Within B3LYP, rock-salt CsH in Fm-3m is found to have a unit-cell volume (Z = 4) of 277.2 Å³.